1. monoclinic C16H16Se2 (space group P2_1/c): r2SCAN+rVV10 shifted to the HSE06 gap zero-frequency electronic refractive index 1.91, electronic contribution to the dielectric constant 3.64, real refractive index (589 nm) 1.97, birefringence in the long-wavelength limit 0.179, optical anisotropy Δn (589 nm) 0.203, Abbe number 22